First-principles data

CoMnO4 (space group C2/m) by r2SCAN+U+rVV10 → hull distance 147 meV/atom, ρ 4.83 g/cm^3
Fe3Al2Ga (space group P-3m1) by DFT-LDA → compression modulus 208 GPa
KSn2 (space group P63/mmc) by r²SCAN → Fermi-level DOS including spin-orbit effects 0.39 per eV per atom
MgNiGa4 (space group Cmcm) by r²SCAN → 11 component of the elastic stiffness tensor in Voigt notation 130 GPa, 12 component of the elastic stiffness tensor in Voigt notation 44.2 GPa, 13 component of the elastic stiffness tensor in Voigt notation 75.0 GPa, 22 component of the elastic stiffness tensor in Voigt notation 173 GPa, 23 component of the elastic stiffness tensor in Voigt notation 70.0 GPa, 33 component of the elastic stiffness tensor in Voigt notation 103 GPa